Simulation summary

With the study of a defect (r²SCAN+rVV10, against HSE06's band edges, with one trapped carrier's self-interaction removed), we obtain for a P_S center in KYMgCdSeS3 (R3m, No. 160) a formation energy of the defect with the Fermi level at mid-gap, under growth conditions that favour it of 0.90 eV.
Calculations on a Be_Al center in GaAlSb2 (R3m, No. 160) with the study of a defect (r²SCAN, against HSE06's band edges) yield a formation energy of the defect with the Fermi level at mid-gap, under growth conditions that favour it of 0.09 eV.
With the study of a defect (r²SCAN+rVV10, against HSE06's band edges, with one trapped carrier's self-interaction removed), we obtain for Ag on Mg's site in NiAs-type MgTe (P63/mmc) a formation energy of the defect with the Fermi level at mid-gap, under growth conditions that favour it of 0.41 eV.
Calculations on a Sn_V center in Ta9VO25 (I-4, No. 82) with the study of a defect (r²SCAN, against HSE06's band edges) yield a formation energy of the defect with the Fermi level at mid-gap, under growth conditions that favour it of 1.58 eV.
Calculations on a Si_Ga center in InGaN2 (P-4m2, No. 115) with the study of a defect (r²SCAN, against HSE06's band edges) yield a formation energy of the defect with the Fermi level at mid-gap, under growth conditions that favour it of -0.74 eV.
Calculations on Sb on Hf's site in Sc4Hf3O12 (P-1) with the study of a defect (r²SCAN, against HSE06's band edges) yield a formation energy of the defect with the Fermi level at mid-gap, under growth conditions that favour it of 0.64 eV.
Calculations on a Zn_i center in AgCd2AlTe4 (I-42m, No. 121) with the study of a defect (r²SCAN+rVV10, against HSE06's band edges) yield a formation energy of the defect with the Fermi level at mid-gap, under growth conditions that favour it of 2.29 eV and an energy to form the interstitial from its elemental reservoir at a mid-gap Fermi level of 1.56 eV.
With the study of a defect (r²SCAN+rVV10, against HSE06's band edges), we obtain for interstitial O in In2AsP (P-4m2) a formation energy of the defect with the Fermi level at mid-gap, under growth conditions that favour it of 1.71 eV and an energy to form the interstitial from its elemental reservoir at a mid-gap Fermi level of -1.57 eV.
With the study of a defect (r²SCAN, against HSE06's band edges), we obtain for a V_O center in nordenskiöldine (CaSn(BO3)2) a formation energy of the defect with the Fermi level at mid-gap, under growth conditions that favour it of 2.29 eV.
Calculations on a Na_i center in AgMg2AlTe4 (I-42m, No. 121) with the study of a defect (r²SCAN+rVV10, against HSE06's band edges) yield a formation energy of the defect with the Fermi level at mid-gap, under growth conditions that favour it of 1.27 eV and an energy to form the interstitial from its elemental reservoir at a mid-gap Fermi level of -0.41 eV.
With the study of a defect (r²SCAN, against HSE06's band edges), we obtain for a Ni_Cu center in CuMgBeAlS4 (Pc, No. 7) a formation energy of the defect with the Fermi level at mid-gap, under growth conditions that favour it of 0.51 eV.
With the study of a defect (r²SCAN, against HSE06's band edges), we obtain for a Co_Fe center in half-Heusler NbFeSb a formation energy of the defect with the Fermi level at mid-gap, under growth conditions that favour it of -0.31 eV.
With the study of a defect (r²SCAN, against HSE06's band edges), we obtain for a Cu_Zn center in Cu2ZnSiTe3S (Cm, No. 8) a formation energy of the defect with the Fermi level at mid-gap, under growth conditions that favour it of -0.23 eV and a ΔHf of the defect at EF = E_VBM + Eg/2 on its energetically preferred site, in its most favorable growth limit of -0.23 eV.
Calculations on Sn on As's site in Sb3AsS6 (Pmc21) with the study of a defect (r²SCAN+rVV10, against HSE06's band edges, with one trapped carrier's self-interaction removed) yield a formation energy of the defect with the Fermi level at mid-gap, under growth conditions that favour it of 0.31 eV.